First-principles data

We ran r2SCAN+U on Co1 K2 O6 Se2 (C2/m) and found that its magnitude of the Co quadrupole coupling constant is 89.6 MHz, its highest ν_NQR(Co) is 18.3 MHz, its Vzz(Se) is -34.5 ×10²¹ V/m² and its asymmetry parameter of the electric field gradient at Se is 0.01.
When Al1 Sc1 Si1 (Cmcm) is calculated with r2SCAN meta-GGA, the magnitude of the Al quadrupole coupling constant is 4.81 MHz, the highest ν_NQR(Al) is 1.41 MHz, the Vzz(Si) is 1.33 ×10²¹ V/m² and the asymmetry parameter of the electric field gradient at Si is 0.85.
We ran r2SCAN meta-GGA on Ba1 In2 Mg4 (P4₂/mnm) and found that its magnitude of the Mg quadrupole coupling constant is 3.39 MHz, its highest ν_NQR(Mg) is 0.988 MHz, its Vzz(In) is 5.69 ×10²¹ V/m², its asymmetry parameter of the electric field gradient at In is 0.39, its magnitude of the In quadrupole coupling constant is 106 MHz and its highest ν_NQR(In) is 17.5 MHz.
We ran r2SCAN+rVV10 on Ba1 Bi1 Cu1 (P6₃/mmc) and found that its magnitude of the Cu quadrupole coupling constant is 40.8 MHz, its highest ν_NQR(Cu) is 20.4 MHz, its Vzz(Bi) is -24.8 ×10²¹ V/m², its asymmetry parameter of the electric field gradient at Bi is 0.00, its magnitude of the Bi quadrupole coupling constant is 254 MHz and its highest ν_NQR(Bi) is 42.3 MHz.
When Ca1 Nb2 O11 P2 (C2/c) is calculated with r2SCAN meta-GGA, the magnitude of the Nb quadrupole coupling constant is 35.7 MHz, the highest ν_NQR(Nb) is 5.74 MHz, the Vzz(P) is -2.26 ×10²¹ V/m² and the asymmetry parameter of the electric field gradient at P is 0.56.
When TbRu2Ge2 (I4/mmm) is calculated with r2SCAN meta-GGA, the magnitude of the Ge quadrupole coupling constant is 32.9 MHz and the highest ν_NQR(Ge) is 5.48 MHz.
We ran r2SCAN meta-GGA on In4 Mg5 Pd4 (I4/m) and found that its magnitude of the In quadrupole coupling constant is 309 MHz and its highest ν_NQR(In) is 51.1 MHz.
We ran r2SCAN meta-GGA on Sr2LaNbO6 (P21/c) and found that its magnitude of the La quadrupole coupling constant is 27.1 MHz, its highest ν_NQR(La) is 5.57 MHz, its Vzz(Nb) is 2.14 ×10²¹ V/m², its asymmetry parameter of the electric field gradient at Nb is 0.78, its magnitude of the Nb quadrupole coupling constant is 16.5 MHz and its highest ν_NQR(Nb) is 2.61 MHz.
We ran r2SCAN meta-GGA on Ge1 Si1 Ti1 (Cmcm) and found that its magnitude of the Ge quadrupole coupling constant is 70.7 MHz, its highest ν_NQR(Ge) is 11.7 MHz, its Vzz(Si) is -2.78 ×10²¹ V/m² and its asymmetry parameter of the electric field gradient at Si is 0.02.
We ran r2SCAN meta-GGA on Pd7InSb2P2 (I4/mmm) and found that its magnitude of the Sb quadrupole coupling constant is 114 MHz, its highest ν_NQR(Sb) is 34.1 MHz, its Vzz(P) is -3.81 ×10²¹ V/m² and its asymmetry parameter of the electric field gradient at P is 0.00.
When K2 Li2 Pu1 S4 (C2/m) is calculated with r2SCAN meta-GGA, the magnitude of the Li quadrupole coupling constant is 0.033 MHz and the highest ν_NQR(Li) is 0.017 MHz.
We ran r2SCAN meta-GGA on Mg2 Sn4 Sr1 (C2/c) and found that its magnitude of the Mg quadrupole coupling constant is 2.60 MHz and its highest ν_NQR(Mg) is 0.722 MHz.
When C9H11MnN9O2 (C2/c) is calculated with r2SCAN+rVV10, the magnitude of the O quadrupole coupling constant is 12.3 MHz and the highest ν_NQR(O) is 3.41 MHz.
We ran r2SCAN+U on BaCrV2O8 (P-3m1) and found that its magnitude of the Cr quadrupole coupling constant is 30.9 MHz, its highest ν_NQR(Cr) is 15.5 MHz, its Vzz(V) is 0.89 ×10²¹ V/m², its asymmetry parameter of the electric field gradient at V is 0.03, its magnitude of the V quadrupole coupling constant is 1.11 MHz and its highest ν_NQR(V) is 0.238 MHz.
When Mg1 N1 Sc1 Ti2 (P4/mmm) is calculated with r2SCAN meta-GGA, the magnitude of the Mg quadrupole coupling constant is 0.406 MHz, the highest ν_NQR(Mg) is 0.117 MHz, the Vzz(Ti) is -8.21 ×10²¹ V/m², the asymmetry parameter of the electric field gradient at Ti is 0.32, the magnitude of the Ti quadrupole coupling constant is 49.0 MHz and the highest ν_NQR(Ti) is 10.4 MHz.
We ran r2SCAN meta-GGA on Ag2 As1 Li1 O4 (I4̄) and found that its magnitude of the As quadrupole coupling constant is 1.96 MHz, its highest ν_NQR(As) is 0.978 MHz, its Vzz(O) is 11.7 ×10²¹ V/m², its asymmetry parameter of the electric field gradient at O is 0.08, its magnitude of the O quadrupole coupling constant is 7.27 MHz and its highest ν_NQR(O) is 2.18 MHz.
When Ga1 Ni1 Ta4 (I422) is calculated with r2SCAN meta-GGA, the magnitude of the Ni quadrupole coupling constant is 11.6 MHz, the highest ν_NQR(Ni) is 5.78 MHz, the Vzz(Ga) is 3.10 ×10²¹ V/m², the asymmetry parameter of the electric field gradient at Ga is 0.00, the magnitude of the Ga quadrupole coupling constant is 12.8 MHz and the highest ν_NQR(Ga) is 6.40 MHz.
We ran r2SCAN meta-GGA on Ca1 Sn2 Sr1 (Pmc2₁) and found that its magnitude of the Ca quadrupole coupling constant is 1.07 MHz and its highest ν_NQR(Ca) is 0.227 MHz.
We ran r2SCAN meta-GGA on Ba1 Mg1 O6 Sr1 Te1 (F4̄3m) and found that its magnitude of the O quadrupole coupling constant is 6.70 MHz and its highest ν_NQR(O) is 2.00 MHz.
When Cr1 F6 Mg2 (P4₂/mnm) is calculated with r2SCAN+U, the magnitude of the Cr quadrupole coupling constant is 42.2 MHz and the highest ν_NQR(Cr) is 21.2 MHz.
We ran r2SCAN meta-GGA on Al1 B1 La2 Pt6 (I4mm) and found that its magnitude of the Al quadrupole coupling constant is 4.90 MHz, its highest ν_NQR(Al) is 1.47 MHz, its Vzz(B) is -0.83 ×10²¹ V/m², its asymmetry parameter of the electric field gradient at B is 0.00, its magnitude of the B quadrupole coupling constant is 0.816 MHz and its highest ν_NQR(B) is 0.408 MHz.
When Bi2 Cu1 Y6 (P6̄2m) is calculated with r2SCAN+rVV10, the magnitude of the Bi quadrupole coupling constant is 62.2 MHz and the highest ν_NQR(Bi) is 10.4 MHz.
When Co2GeF8 (P-1) is calculated with r2SCAN+U, the magnitude of the Ge quadrupole coupling constant is 11.3 MHz and the highest ν_NQR(Ge) is 1.87 MHz.
When Ga1 Ru1 Sc1 (P6̄2m) is calculated with r2SCAN meta-GGA, the magnitude of the Ru quadrupole coupling constant is 51.3 MHz and the highest ν_NQR(Ru) is 15.3 MHz.
We ran r2SCAN+U on Ca1 F6 Sr1 V1 (P3̄1c) and found that its magnitude of the Ca quadrupole coupling constant is 2.19 MHz, its highest ν_NQR(Ca) is 0.470 MHz, its Vzz(V) is 0.32 ×10²¹ V/m², its asymmetry parameter of the electric field gradient at V is 0.00, its magnitude of the V quadrupole coupling constant is 0.400 MHz and its highest ν_NQR(V) is 0.086 MHz.
When Ag2 Cu1 F8 Mn1 (C2) is calculated with r2SCAN+U, the magnitude of the Mn quadrupole coupling constant is 32.0 MHz and the highest ν_NQR(Mn) is 9.14 MHz.
When Cr1 Ga1 Ti2 (P4/mmm) is calculated with r2SCAN meta-GGA, the magnitude of the Cr quadrupole coupling constant is 17.1 MHz, the highest ν_NQR(Cr) is 8.57 MHz, the Vzz(Ga) is -3.56 ×10²¹ V/m², the asymmetry parameter of the electric field gradient at Ga is 0.00, the magnitude of the Ga quadrupole coupling constant is 14.7 MHz and the highest ν_NQR(Ga) is 7.36 MHz.
When Pd1 Rb2 S2 (Immm) is calculated with r2SCAN+rVV10, the magnitude of the S quadrupole coupling constant is 16.4 MHz and the highest ν_NQR(S) is 8.36 MHz.
We ran r2SCAN+U on Mn1 O4 Sn1 Zn1 (P4₁22) and found that its magnitude of the Mn quadrupole coupling constant is 13.8 MHz, its highest ν_NQR(Mn) is 3.75 MHz, its Vzz(Sn) is -4.45 ×10²¹ V/m² and its asymmetry parameter of the electric field gradient at Sn is 0.68.
We ran r2SCAN+rVV10 on H1 I6 Ta1 (P1̄) and found that its magnitude of the H quadrupole coupling constant is 0.033 MHz and its highest ν_NQR(H) is 0.027 MHz.
We ran r2SCAN+rVV10 on Ca1 Cl6 Ge1 Li2 (C2/c) and found that its magnitude of the Ca quadrupole coupling constant is 0.657 MHz, its highest ν_NQR(Ca) is 0.141 MHz, its Vzz(Ge) is -3.54 ×10²¹ V/m², its asymmetry parameter of the electric field gradient at Ge is 0.80, its magnitude of the Ge quadrupole coupling constant is 16.8 MHz and its highest ν_NQR(Ge) is 2.64 MHz.
We ran r2SCAN meta-GGA on Mn1 Ni1 Si2 (P2₁) and found that its magnitude of the Ni quadrupole coupling constant is 8.19 MHz and its highest ν_NQR(Ni) is 4.16 MHz.